Calculations on amorphous silicon aluminum oxynitride (Al/(Si+Al) = 0.07, N/(N+O) = 0.35) with r2SCAN+rVV10 (remark: a learned potential made the glass) yield a material density of 2.58 g/cm^3.
With r2SCAN+rVV10, we obtain for amorphous Si52N38O10 at 2.454 g/cm³ (remark: a learned potential made the glass; this method failed its lab check; its conductivities tend to be low) a diffuson thermal conductivity (Allen-Feldman) at 300 K of 0.891 W/mK and a thermal diffusivity D at T = 300 K of 0.505 mm²/s.
Calculations on a (21-31)-oriented surface of rhombohedral As₃Ba₈Te₃ (R3) with RPBE yield a DFT (RPBE) adsorption energy for N* of -0.01 eV.
With PBEsol, we obtain for rhombohedral NbS₁₂Y₆ (R-3) a frequency of the lowest Γ-point optical mode (negative values denote imaginary frequencies) of 17.43 1/cm.
With r2SCAN, we obtain for ScAuGa (Pnma) a Ga 4p orbital occupancy per atom of 2.8 and a barycentre of the filled part of the Ga 4p band referenced to the Fermi energy of -3.03 eV.
With r2SCAN, we obtain for orthorhombic O₁₂Ti₃W₂ (Pbcn) a distance to the convex hull of 106 meV atom⁻¹, an atomization energy per atom of 6.51 eV atom⁻¹, a D_calc of 4.18 g/cm^3 and a spin-orbit-corrected formation energy per atom of -2.737 eV atom⁻¹.
With r2SCAN, we obtain for Mg3Pd2Au2 (C2/m) a 4d-projected local density of states at the Fermi level per eV per palladium atom of 0.20 and a 5d-projected local density of states at the Fermi level per eV per gold atom of 0.053.
Calculations on tetragonal CuGe₂SiSr (I4mm) with SevenNet-0 (machine-learned potential) yield a frequency of the lowest Γ-point optical mode (negative values denote imaginary frequencies) of 72.36 1/cm.
With r2SCAN, we obtain for monoclinic Cu₂O₄Sc (C2/c) (600 K) a frequency below which phonons contribute 50% of κL of 95 1/cm and a frequency below which phonons contribute 90% of κL of 224 1/cm.
Calculations on SrCaZnSbP (Cmc21) with r2SCAN with spin–orbit coupling yield a SOC-induced valence-band spin splitting of 15 meV, a spin-splitting parameter α of the valence band of 0.75 eV Å and a conduction band spin-splitting energy of 4 meV.
With PBEsol+DMFT, we obtain for rhombohedral H₆RhY (R-3m) (uniaxial strain ε = -3% along [0001]) a calculated E_gap of 0.94 eV.
Calculations on orthorhombic Ac₄CuLiO₈ (Cmmm) with r2SCAN yield a distance to the convex hull of 14 meV atom⁻¹, an atomization energy per atom of 5.96 eV atom⁻¹, a D_calc of 8.26 g/cm^3 and a spin-orbit-corrected formation energy per atom of -2.939 eV atom⁻¹.
Calculations on a (110)-oriented surface of tetragonal BeSb₂Si (I-42d) (slab thickness = 10.2 Å) with HSE06 yield a surface IP of 5.11 eV.
With r2SCAN+rVV10, we obtain for orthorhombic Bi₃Mg₆Sb (Cmc2₁) a Bi 6s orbital occupancy per atom of 1.8, a centroid of the occupied Bi 6s PDOS (E_VBM = 0) of -10.76 eV, a Bi 6p orbital occupancy per atom of 4.9, a centroid of the occupied Bi 6p PDOS (E_VBM = 0) of -2.19 eV, a Sb 5s orbital occupancy per atom of 1.8 and a centroid of the occupied Sb 5s PDOS (E_VBM = 0) of -8.91 eV.
With r2SCAN, we obtain for monoclinic Pt₄Rh₄Ti (Cm) an interband ε2 at 3 eV of 18 and an interband ε2 at 5 eV of 5.4.
With r2SCAN, we obtain for PrBe13 (Fm-3c) a ratio of absorption cross-section to particle volume for a small sphere suspended in water at wavelengths of 400 to 700 nm of 15 μm²/μm³ and a ratio of absorption cross-section to particle volume for a small sphere suspended in water at wavelengths of 700 to 1350 nm of 8.3 μm²/μm³.
With r2SCAN+rVV10, we obtain for tetragonal Bi₃Pd₄SnSr₂ (P-4m2) a Re(ε) at 633 nm of -7.2 and an imaginary part of the dielectric function at 633 nm of 7.6.
Calculations on Tl2B12H12 (Fm-3) with r2SCAN yield a high-frequency dielectric constant ε∞ of 3.16, a real part of the refractive index of 1.78, a refractive index anisotropy (Δn) of 0.000, a below-bandgap Fresnel reflectance of 0.078, an electronic polarisability of 30.7 Å³ per formula unit and a highest polar longitudinal optical phonon frequency of 2551 1/cm.
Calculations on lanthanum incorporated on the calcium sublattice in takedaite (B₂Ca₃O₆) (Δμ at the growth limit of lowest defect ΔHf) with r2SCAN with HSE06 band edges (remark: further charges may be stable) yield a midgap formation energy of -0.33 eV.
Calculations on Hf2NbSe2Te4 (P3m1) (+1.5% uniaxial strain along [11-20]) with HSE12s yield a N(E) within ~0.2 eV of EF of 0.322 states/eV per atom.
Calculations on titanium incorporated on the tantalum sublattice in monoclinic GeO₆Ta₂ (Cc) (site 4a: 0.16 0.25 0.37) with r2SCAN with HSE06 band edges yield a (0/−) CTL above the VBM of 0.94 eV, a (0/−) CTL below the CBM of 2.36 eV, a (−/2−) CTL above the VBM of 2.78 eV and a (−/2−) CTL below the CBM of 0.52 eV.
Calculations on cubic CuPd₂Zn (Fm-3m) (cell parameters taken from MgPd₂Cu) with PBEsol (remark: without LO-TO splitting) yield a highest Γ-point phonon frequency of 193 1/cm.
Calculations on monoclinic AlIn₃N₄ (Cm) with r2SCAN (remark: signs depend on the cell's orientation) yield a piezoelectric stress constant (e31) of 0.59 C/m2, a piezoelectric stress constant (e32) of 0.00 C/m2, a piezoelectric stress constant (e33) of -0.52 C/m2 and a piezoelectric stress constant (e35) of 0.21 C/m2.
Calculations on tetragonal As₃La₂Ni₄P (P-4m2) with r2SCAN yield a ratio of absorption cross-section to particle volume for a small sphere suspended in water at wavelengths of 400 to 700 nm of 17 μm²/μm³ and a ratio of absorption cross-section to particle volume for a small sphere suspended in water at wavelengths of 700 to 1350 nm of 7.3 μm²/μm³.